{"compound": "GeSb2Te4", "space_group": "I-4m2", "method": "PET-OMAD-S (machine-learned potential)", "conventional cell volume (14 atoms) [Å³]": 427.8}